DFT results

formula & space group & method & interband part of Im ε(ω) at a photon energy of 3 eV & interband part of Im ε(ω) at a photon energy of 5 eV \\
\hline
fluorite-type NbH$_2$ & #225 & r2SCAN meta-GGA & 14 & 4.8 \\